1. MnCrSiO4 in P21/c: r2SCAN+U unit cell volume 324.2 Å³, number of formula units Z 4
2. CaSiO<sub>3</sub> in Cmcm: MACE-MPA-0 (machine-learned potential) unit cell volume (Z = 4) 193.6 Å³
3. FeCd<sub>6</sub> in Cmcm: MACE-MPA-0 (machine-learned potential) unit cell volume 592.0 Å³, number of atoms in the cell 28
4. MgGeBi2 in P3m1: r2SCAN+rVV10 cell volume V 477.4 Å³, number of atoms in the cell 16
5. delafossite LaCuO<sub>2</sub> in R-3m: PBE conventional cell volume (hexagonal axes, 12 atoms) 220.4 Å³
6. CrFe<sub>5</sub>C<sub>2</sub> in P2<sub>1</sub>/m: PBE unit cell volume (16 atoms) 150.1 Å³, volume per atom 9.380 Å³
7. Nb<sub>4</sub>Zn<sub>3</sub> in P6/mmm: LDA conventional cell volume (Z = 1) 107.6 Å³
8. ZnS in R3m: PBEsol unit cell volume (hexagonal axes) 461.8 Å³, number of formula units Z 12
9. ZrV<sub>2</sub>Si<sub>6</sub> in C222: MACE-MPA-0 (machine-learned potential) cell volume (Z = 2) 250.1 Å³
10. V<sub>3</sub>Te<sub>2</sub>Se<sub>4</sub> in Cm: r2SCAN+D3(BJ) unit cell volume (18 atoms) 382.7 Å³
11. ordered K<sub>0.5</sub>Li<sub>0.5</sub>Br in P4/mmm: PBE unit-cell volume (4 atoms) 123.6 Å³
12. Sc4InB2N7 in Cm: PET-OMAD-S (machine-learned potential) unit-cell volume (Z = 2) 318.0 Å³